Simulation summary

GaPd6La2Si (Pmmn, #59); r²SCAN; nearest neighbours (Pd–Si): 2.39 Å; nearest neighbours (Pd–Ga): 2.49 Å; nearest neighbours (La–Pd): 3.08 Å
Ga2InAg (C2/m, #12); r²SCAN; nearest neighbours (Ag–Ga): 2.69 Å; nearest neighbours (In–Ga): 2.80 Å
Nb3GaBa4O12 (Im-3m, #229); r²SCAN; nearest neighbours (Nb–O): 2.03 Å; nearest neighbours (Ga–O): 2.04 Å; nearest neighbours (Ba–O): 2.88 Å
U2AgNa2Se6 (C2/m, #12); r2SCAN+rVV10; nearest neighbours (U–Se): 2.77 Å; nearest neighbours (Ag–Se): 2.87 Å; nearest neighbours (Na–Se): 2.97 Å